First-principles data

## β-GeS$_{2}$
r2SCAN+rVV10 with independent particles and HSE06's gap results
optical absorption coefficient α at 589 nm: 0.00 per μm